DFT results

When orthorhombic lanthanum orthoborate (Pnma) is calculated with HSE06, the cell volume is 247.4 Å³, the number of formula units Z is 4 and the volume per atom is 12.37 Å³. We ran PBEsol on tetragonal SrZnTaO4 (I4mm) and found that its cell volume (14 atoms) is 193.6 Å³ and its volume per atom is 13.83 Å³. When orthorhombic Li2GeSe2Te (Imm2) is calculated with r2SCAN, the cell volume is 310.0 Å³ and the number of formula units Z is 2. When MgO (R-3m) is calculated with rigid-ion Morse (force field), the cell volume (hexagonal axes, 48 atoms) is 461.0 Å³. When orthorhombic germanium(II) sulfide is calculated with LDA, the cell volume (8 atoms) is 152.8 Å³ and the volume per atom is 19.11 Å³. When monoclinic Ge2MnTe4 (C2/m) is calculated with MACE-MPA-0 (machine-learned potential), the cell volume (14 atoms) is 386.4 Å³. When tetragonal Hf2HgN2 (P4mm) is calculated with PET-OMAD-S (machine-learned potential), the cell volume (Z = 1) is 92.44 Å³. We ran r2SCAN on tetragonal KRuWO6 (P4/nmm) and found that its cell volume is 241.6 Å³ and its number of atoms in the cell is 18. We ran r2SCAN on tetragonal Sc4Ga2O (I4/mmm) and found that its cell volume (Z = 2) is 258.4 Å³. We ran LDA on Sc2CoGa (P4/mmm) and found that its cell volume is 63.19 Å³, its number of atoms in the cell is 4 and its volume per atom is 15.80 Å³. We ran PET-OMat-S (machine-learned potential) on orthorhombic W2IrNi (Pmm2) and found that its cell volume (Z = 1) is 57.63 Å³. We ran r2SCAN+U+rVV10 on orthorhombic Tl2CuMnCl6 (Cmmm) and found that its cell volume (20 atoms) is 465.0 Å³ and its volume per atom is 23.25 Å³. When monoclinic WCrSi4 (C2/m) is calculated with MACE-MPA-0 (machine-learned potential), the cell volume (12 atoms) is 154.3 Å³ and the volume per atom is 12.86 Å³. We ran PBE+D3 on rhombohedral InGa4As5 (R3m) and found that its cell volume (hexagonal axes) is 734.4 Å³ and its number of formula units Z is 3. We ran r2SCAN on full-Heusler Co2MnGa and found that its cell volume is 183.0 Å³, its number of formula units Z is 4 and its volume per atom is 11.44 Å³. We ran r2SCAN on tetragonal OsAl2 (I4/mmm) and found that its cell volume (Z = 2) is 82.80 Å³. When CrB-type strontium monosilicide (Cmcm) is calculated with r2SCAN, the cell volume is 221.4 Å³, the number of atoms in the cell is 8 and the volume per atom is 27.68 Å³. When orthorhombic rubidium dihydrogen orthophosphate is calculated with PBE, the cell volume is 901.0 Å³ and the number of formula units Z is 8. We ran r2SCAN on CoAl5 (I4/mcm) and found that its cell volume (24 atoms) is 367.0 Å³. We ran r2SCAN on tetragonal Ti2Zn2Al (P4/m) and found that its cell volume (Z = 2) is 153.1 Å³. When rhombohedral ScInS2 (R3m) is calculated with HSE06, the cell volume (hexagonal axes, 12 atoms) is 273.1 Å³. When B2 ScZn is calculated with PBEsol, the cell volume is 36.06 Å³ and the number of atoms in the cell is 2. We ran PET-OMAD-S (machine-learned potential) on stannite Cu2ZnGeTe4 and found that its cell volume (16 atoms) is 428.5 Å³ and its volume per atom is 26.78 Å³. When monoclinic Ti5MoC6 (C2/m) is calculated with r2SCAN, the cell volume is 242.6 Å³, the number of formula units Z is 2 and the volume per atom is 10.11 Å³. When tetragonal CuGaCl4 (I-4) is calculated with r2SCAN, the cell volume is 301.1 Å³ and the number of formula units Z is 2. When tetragonal LaCr4Al8 (I4/mmm) is calculated with r2SCAN, the cell volume is 438.1 Å³ and the number of atoms in the cell is 26. We ran HSE06 on tetragonal IrRh6Zn (P4/mmm) and found that its cell volume (8 atoms) is 108.7 Å³ and its volume per atom is 13.58 Å³. We ran r2SCAN on orthorhombic Ba3HfO5 (Immm) and found that its cell volume is 322.6 Å³ and its number of formula units Z is 2. When hexagonal BaLa2Be3Si3 (P-6m2) is calculated with r2SCAN+rVV10, the cell volume (9 atoms) is 193.8 Å³ and the volume per atom is 21.53 Å³. When monoclinic PbLaFeSnO6 (Pc) is calculated with HSE06 (remark: not the ground state), the cell volume is 257.0 Å³, the number of formula units Z is 2 and the volume per atom is 12.85 Å³. We ran LDA on spinel cadmium selenochromite (Fd-3m) and found that its cell volume (Z = 8) is 1175 Å³ and its volume per atom is 20.99 Å³. When Zr2B (R-3m) is calculated with r2SCAN, the cell volume (hexagonal axes, Z = 6) is 306.4 Å³.